{"compound": "monoclinic ScAg3As2O8", "space_group": "C2/m", "system": "+3% uniaxial strain along [010]", "method": "r2SCAN meta-GGA", "largest Sc–ligand distance in the first coordination shell [Å]": 2.140, "average lateral strain [%]": -0.742}